DFT results

In$_{2}$Rh$_{3}$Se$_{2}$ (R-3m, No. 166) by DFT-r2SCAN (remark: metallic, and in good metals electrons carry most of the heat) → bulk modulus divided by modulus of rigidity 2.09, longitudinal wave velocity 4.44 km/s, shear sound velocity 2.40 km/s, mean sound speed 2.68 km/s, Θ$_{D}$ 300 K, lower limit of lattice thermal conductivity 0.73 W/(m K)
Zr$_{3}$HfC$_{4}$ (Pm-3m, No. 221) by DFT-r2SCAN → mean atomic volume 12.9 Å^3/atom
IrSr (P6$_{3}$/mmc, No. 194) by r2SCAN+rVV10 → real part of the dielectric constant at a wavelength of 633 nm 4.8, imaginary dielectric function ε$_{2}$(633 nm) 15
I-42d CuInTe2(110) on F-43m ZnTe(110) by r2SCAN+rVV10 with HSE06 band edges → valence-band offset (CuInTe$_{2}$ minus ZnTe) 0.390 eV, conduction-band offset (CuInTe$_{2}$ minus ZnTe) -0.813 eV
InZr$_{2}$HfB (P4/mmm, No. 123) by DFT-r2SCAN → N(E$_{F}$) with SOC 0.52 per eV per atom
Pt$_{3}$IrY$_{2}$Si$_{4}$ (P-4m2, No. 115) by DFT-r2SCAN → mean atomic volume 16.9 Å^3/atom
FrNiC$_{2}$O$_{6}$ (R-3, No. 148) by r2SCAN+U → formation energy from the elements -1.50 eV per atom
Nb$_{9}$Te$_{8}$ (P1, No. 1) by DFT-r2SCAN → elastic tensor component C$_{44}$ 43.5 GPa, elastic tensor component C$_{55}$ 33.8 GPa, elastic tensor component C$_{66}$ 21.0 GPa
ZnNi$_{4}$Mn$_{3}$ (R-3m, No. 166) by DFT-r2SCAN → width of the photon-energy range with hyperbolic dispersion 0.00 eV, mean interband ε″ (800–2500 nm) 15
V$_{2}$ZrCaO$_{8}$ (I-4m2, No. 119), Zr$_{\mathrm{V}}$ defect, Wyck. 2b, frac. coords. 0 0 0.5 by r2SCAN with HSE06 band edges → number of unpaired spins in charge state +2 1, number of unpaired spins in charge state +1 0.00, number of unpaired spins in charge state -1 0.00
PtLaSr$_{2}$O$_{6}$ (P2$_{1}$/c, No. 14) by DFT-HSE06 → computed energy band gap 1.01 eV
Bi2Sb4S2Te7 (P3m1), neutral Bi vacancy (next to 6 Te), 45-atom cell, from the pure elements by r2SCAN+rVV10+SOC (remark: doubtful: it includes the strain energy of another functional's geometry) → defect formation energy 1.70 eV
IrCr$_{3}$B$_{3}$ (Cmcm, No. 63) by DFT-r2SCAN → 3d-projected local density of states at the Fermi level per eV per chromium atom 0.61, 5d-projected local density of states at the Fermi level per eV per iridium atom 0.28, 2p-projected local density of states at the Fermi level per eV per boron atom 0.069
amorphous silicon calcium oxynitride (Ca/(Si+Ca) = 0.13, N/(N+O) = 0.14) by DFT-r2SCAN (remark: a learned potential made the glass) → ε(0) 5.328
a-In$_{0.11}$Se$_{0.89}$ by DFT-r2SCAN (remark: a learned potential made the glass) → ε(0) 11.3
GaPd$_{3}$Ca$_{2}$Ge$_{4}$ (P-4m2, No. 115) by DFT-r2SCAN → plasma frequency 5.01 eV, RMS Fermi velocity 6.70 ×10⁵ m/s, λ × ρ$_{0}$ 13.6 ×10⁻¹⁶ Ω m², lowest Drude plasma frequency 3.77 eV, ω$_{p}$,max 5.53 eV, ρ$_{0λ}$ along the best axis 11.4 ×10⁻¹⁶ Ω m²
IrCs$_{2}$O$_{2}$F$_{4}$ (C2/m, No. 12) by DFT-HSE06 → largest absolute integrated magnetization in any Ir atomic sphere 0.31 μB, largest absolute integrated magnetization in any O atomic sphere 0.22 μB
RhNi$_{2}$Ti$_{3}$ (P2/m, No. 10) by DFT-r2SCAN → reflectance dip wavelength 530 nm, reflectance at the local minimum of the reflection spectrum 45 %
LaKSiSe$_{4}$ (P2$_{1}$, No. 4), T = 300 K by r2SCAN+rVV10 → 50% quantile of the κ$_{L}$-weighted phonon frequency distribution for a 100 nm grain size 29 cm⁻¹, 90% quantile of the κ$_{L}$-weighted phonon frequency distribution for a 100 nm grain size 139 cm⁻¹
AuLa$_{3}$N (Cmcm, No. 63) by r2SCAN+rVV10 → electric field gradient (EFG) V$_{zz}$ at nitrogen nuclei 0.10 ×10²¹ V/m², η$_{Q}$(N) 0.41, absolute value of the nuclear quadrupole coupling constant of nitrogen 0.051 MHz, N NQR frequency ν$_{NQR}$ (highest line) 0.043 MHz
PuSe$_{2}$O$_{6}$ (P2$_{1}$/c, No. 14) by r2SCAN+U → energy separation between the spin-up and spin-down valence band maxima 0.22 eV, opposite-spin conduction band edge above the CBM 1.06 eV
VMnRuSi (F-43m) by DFT-HSE06 → computed E$_{g}$^dir 0.64 eV, computed band gap in the presence of spin-orbit coupling 0.23 eV, computed smallest direct gap including spin–orbit coupling (SOC) 0.63 eV
CsAlP2S7 (C2) by r2SCAN+rVV10 → electron effective mass m* along a direction tilted 17° from the reciprocal axis a* 0.67 m_0, electron effective mass at 17° from the c axis 2.8 m_0, m$_{e}$*[010] 3.0 m_0
FeLaMg$_{2}$Ba (Imma, No. 74), atomic ordering with C2/m symmetry by DFT-r2SCAN → crystallographic density D$_{x}$ 4.504 g/cc, average nearest-neighbor distance ⟨d$_{NN}$⟩ 2.760 Å, lattice parameter a 7.297 Å, b-axis length 10.72 Å, c lattice constant 7.176 Å
ZnYSi (P-6m2, No. 187) by DFT-r2SCAN → electric field gradient (EFG) V$_{zz}$ at yttrium nuclei 1.37 ×10²¹ V/m², η$_{Q}$(Y) 0.00, electric field gradient (EFG) V$_{zz}$ at zinc nuclei 2.35 ×10²¹ V/m², η$_{Q}$(Zn) 0.00, absolute value of the nuclear quadrupole coupling constant of zinc 6.94 MHz, Zn NQR frequency ν$_{NQR}$ (highest line) 2.08 MHz
CuCs$_{2}$Br$_{4}$ (Pnma, No. 62) by r2SCAN+rVV10 → elastic tensor component C$_{11}$ 27.7 GPa, elastic tensor component C$_{12}$ 7.0 GPa, elastic tensor component C$_{13}$ 10.5 GPa, elastic tensor component C$_{22}$ 27.6 GPa, elastic tensor component C$_{23}$ 8.6 GPa, elastic tensor component C$_{33}$ 26.9 GPa
AmCuBaS$_{3}$ (Cmcm, No. 63) by DFT-r2SCAN → average QTAIM charge of Ba 1.49 e, average QTAIM charge of Cu 0.43 e, average QTAIM charge of Am 1.69 e, average QTAIM charge of S -1.21 e
PmSO$_{4}$F (Pnma, No. 62) by DFT-HSE06 (remark: 4f levels left out) → computed energy band gap 7.83 eV
perovskite NaSbO3 (Pnma) by DFT-r2SCAN → rate of change of the band gap with pressure 71.8 meV/GPa, computed dE_g/d ln V -10.7 eV, computed change in the smallest direct energy gap per unit volumetric strain -10.7 eV, bulk modulus B 149 GPa
GaScO$_{3}$ (R-3, No. 148) by DFT-r2SCAN → ⟨ħω_LO⟩ 83 meV
CdBeSi$_{2}$P$_{4}$ (I-42m, No. 121) by r2SCAN+rVV10 → bulk modulus B$_{0}$ 93 GPa
Cu$_{2}$SrO$_{3}$ (Cmmm, No. 65), neutral V$_{\mathrm{Cu}}$ defect, Cu-rich growth conditions by DFT-r2SCAN → defect formation energy without geometry optimisation 3.22 eV, total magnetic moment change ΔM 1 μB